PBEsol run on half-Heusler ZrRhSb finished: lowest optical phonon at the zone centre (negative if imaginary) = 187.5 cm⁻¹, mean linear thermal expansion coefficient at 300 K = 6.909 10⁻⁶/K, mean Grüneisen parameter at 300 K = 1.646, heat capacity at constant pressure at 300 K = 71.37 J/(mol K), entropy at 298.15 K = 96.69 J/(mol K)
PET-OMAD-S (machine-learned potential) run on trigonal CaAg2Te2 (space group P-3m1, #164) finished: lowest optical phonon at the zone centre (negative if imaginary) = 41.91 cm⁻¹, mean linear thermal expansion coefficient at 300 K = 20.78 10⁻⁶/K, thermal expansion coefficient across the c axis at 300 K = 13.07 10⁻⁶/K, thermal expansion coefficient along the c axis at 300 K = 36.20 10⁻⁶/K, mean Grüneisen parameter at 300 K = 1.927, heat capacity at constant pressure at 300 K = 126.40 J/(mol K)
PET-OMAD-S (machine-learned potential) run on Rb2Te5 (space group C2/m) finished: lowest optical phonon at the zone centre (negative if imaginary) = 51.46 cm⁻¹, mean linear thermal expansion coefficient at 300 K = 34.42 10⁻⁶/K, mean Grüneisen parameter at 300 K = 1.659, heat capacity at constant pressure at 300 K = 181.23 J/(mol K), entropy at 298.15 K = 364.91 J/(mol K)
PET-OMAD-S (machine-learned potential) run on cubic SrCaAgBi (space group F-43m, #216) finished: lowest optical phonon at the zone centre (negative if imaginary) = 55.98 cm⁻¹, mean linear thermal expansion coefficient at 300 K = 20.54 10⁻⁶/K, mean Grüneisen parameter at 300 K = 1.589, heat capacity at constant pressure at 300 K = 100.84 J/(mol K), entropy at 298.15 K = 198.40 J/(mol K)
r²SCAN run on orthorhombic GaBAsSb (space group Pmm2, #25) finished: lowest optical phonon at the zone centre (negative if imaginary) = 75.98 cm⁻¹, mean linear thermal expansion coefficient at 300 K = 6.644 10⁻⁶/K, mean Grüneisen parameter at 300 K = 0.934, heat capacity at constant pressure at 300 K = 86.80 J/(mol K), entropy at 298.15 K = 108.20 J/(mol K)
PET-OMAD-S (machine-learned potential) run on GaAlAs2 (space group P3m1) finished: lowest optical phonon at the zone centre (negative if imaginary) = 56.34 cm⁻¹, mean linear thermal expansion coefficient at 300 K = 2.571 10⁻⁶/K, thermal expansion coefficient across the c axis at 300 K = 3.515 10⁻⁶/K, thermal expansion coefficient along the c axis at 300 K = 0.684 10⁻⁶/K, mean Grüneisen parameter at 300 K = 0.313, heat capacity at constant pressure at 300 K = 91.12 J/(mol K)
PET-OMAD-S (machine-learned potential) run on Mo3Ag (space group Cmmm) finished: lowest optical phonon at the zone centre (negative if imaginary) = 22.12 cm⁻¹, mean linear thermal expansion coefficient at 300 K = 8.099 10⁻⁶/K, mean Grüneisen parameter at 300 K = 2.056, heat capacity at constant pressure at 300 K = 95.64 J/(mol K), entropy at 298.15 K = 132.16 J/(mol K)
PBEsol run on hexagonal MgSrCu2 (space group P63/mmc, #194) finished: lowest optical phonon at the zone centre (negative if imaginary) = 40.32 cm⁻¹, mean linear thermal expansion coefficient at 300 K = 18.88 10⁻⁶/K, mean Grüneisen parameter at 300 K = 1.289, heat capacity at constant pressure at 300 K = 98.72 J/(mol K), entropy at 298.15 K = 160.08 J/(mol K)
PET-OMAD-S (machine-learned potential) run on cotunnite (plumbous chloride) (PbCl2), at a pressure of 2 GPa finished: lowest optical phonon at the zone centre (negative if imaginary) = 25.00 cm⁻¹, mean linear thermal expansion coefficient at 300 K = 21.24 10⁻⁶/K, mean Grüneisen parameter at 300 K = 1.539, heat capacity at constant pressure at 300 K = 74.46 J/(mol K), entropy at 298.15 K = 129.75 J/(mol K); vs experiment: PbCl2 (Pnma) at ambient pressure: linear thermal expansion coefficient 31 10⁻⁶/K (293 to 393 K), heat capacity 76.99 J/(mol K) (298 K); PbCl2 (orthorhombic, Pnma) at ambient pressure: standard entropy 136 J/(mol K) (298 K)
PET-OMAD-S (machine-learned potential) run on TiTaNb2 (space group Fm-3m) finished: lowest optical phonon at the zone centre (negative if imaginary) = 120.8 cm⁻¹, mean linear thermal expansion coefficient at 300 K = 8.921 10⁻⁶/K, mean Grüneisen parameter at 300 K = 1.610, heat capacity at constant pressure at 300 K = 97.44 J/(mol K), entropy at 298.15 K = 154.84 J/(mol K)
PET-OMAD-S (machine-learned potential) run on trigonal CaMg5Sb4 (space group P-3m1, #164) finished: lowest optical phonon at the zone centre (negative if imaginary) = 46.49 cm⁻¹, mean linear thermal expansion coefficient at 300 K = 20.76 10⁻⁶/K, mean Grüneisen parameter at 300 K = 1.777, heat capacity at constant pressure at 300 K = 244.5 J/(mol K), entropy at 298.15 K = 376.4 J/(mol K)
PBEsol run on θ-Al2Cu (space group I4/mcm, #140) finished: lowest optical phonon at the zone centre (negative if imaginary) = 145.7 cm⁻¹, mean linear thermal expansion coefficient at 300 K = 14.77 10⁻⁶/K, thermal expansion coefficient across the c axis at 300 K = 12.12 10⁻⁶/K, thermal expansion coefficient along the c axis at 300 K = 20.07 10⁻⁶/K, mean Grüneisen parameter at 300 K = 1.821, heat capacity at constant pressure at 300 K = 70.92 J/(mol K); vs experiment: linear thermal expansion coefficient 16.1 10⁻⁶/K, heat capacity 73.56 J/(mol K) (290 to 373 K, mean over 17-100 C)